Calculated properties

1. B₃N₂As [#119]: DFT-PBE heat of formation -0.17 eV per atom
2. LaOs₅B₄ [#10]: DFT-PBE total magnetic moment per atom 0.00 μB/atom
3. UHfC₂ [#123]: DFT-r2SCAN heat of formation -0.61 eV per atom
4. PtAg [P4/mmm]: DFT-PBEsol theoretical density 16.00 g/cm³, average nearest-neighbor distance 2.752 angstrom, unit-cell parameter a 2.752 angstrom, c-axis lattice parameter 4.150 angstrom, ⟨d_NN⟩ (Ag site, 12-fold coordination) 2.814 angstrom